CaBa3Ge2O6 (#164) / r2SCAN / energy above the convex hull 0.0 meV atom⁻¹ / cohesive energy of the solid 5.37 eV per atom / calculated density 5.40 g/cm^3
LaGeF7 (#14) / r2SCAN / energy above the convex hull 0.0 meV atom⁻¹ / cohesive energy of the solid 5.04 eV per atom / calculated density 4.32 g/cm^3